Calculated properties

Q: What does r2SCAN+rVV10 and r2SCAN give for Ba4SbPO [I4mm]?
A: The effective longitudinal optical phonon frequency is 22 meV.

Task: estimate the r2SCAN result for the (001) surface of TaW2Mo8 [C2/m, no. 12] (17.8 Å film).
Answer: mean nearest-neighbour distance 2.656 Å, film thickness measured between the outermost atomic centers 16.95 Å and smallest interatomic separation 2.518 Å

Task: estimate the PET-OMat-S (machine-learned potential) result for PdPt2Sb2 [R-3m, no. 166].
Answer: wavenumber of the lowest-lying optical phonon at the Brillouin zone centre (negative if imaginary) 58.73 1/cm

Task: estimate the LDA result for Sn2PbGeSe8 [P2/m].
Answer: electronic density of states near the Fermi level (within about 0.4 eV) 0.557 states/eV per atom

Task: estimate the r2SCAN result for Ba2Cu(PO4)2 [C2/m, no. 12] (at 600 K).
Answer: median free path of the heat carriers 7.2 nm, median vg of heat-carrying phonons 2.5 km/s and τ_median of heat-conducting phonons 2.7 ps

Q: What does HSE06 give for Na migration by the interstitial mechanism in TiO2 [P42/mnm] (rutile, charge +1)?
A: The migration energy along [0 0 1] is 0.27 eV.

Q: What does r2SCAN give for BeAl2O4 [Pmma]?
A: The density is 3.69 g/cm^3, the energy above the lowest-energy combination of other phases is 78 meV per atom and the cohesive energy per atom is 6.35 eV/atom.
In the lab, BeAl2O4 (chrysoberyl, Pnma) shows a density of 3.71 g/cm³ (single crystal, specific gravity).

Task: estimate the r2SCAN result for Pb2MgUO6 [P21/c, no. 14].
Answer: modulus of elasticity in shear 42.3 GPa, Young's modulus of elasticity 109 GPa, Poisson's ratio 0.29, density 9.09 g/cm^3, bulk modulus 80.5 GPa and universal anisotropy index A^U 0.86